BaMgFe$_{4}$O$_{7}$ [Cc, no. 9] was studied in derived from the RPA on the spins' coupling (on r2SCAN+U's orbitals), where its energy gain of the best antiparallel spin arrangement over parallel alignment in the random phase approximation equals 155 meV per magnetic atom.
MnNbOF5·4H2O [P21] was studied in derived from the RPA on the spins' coupling (on r2SCAN+U's orbitals) (remark: too small to rank the orders), where its energy gain of the best antiparallel spin arrangement over parallel alignment in the random phase approximation equals 0.5 meV per magnetic atom.